DFT results

Formula & Space group & Method & Unit-cell volume (6 atoms) [Å³] \\
\hline
ScGa3Al2 & P-3m1, #164 & DFT-r2SCAN & 102.9 \\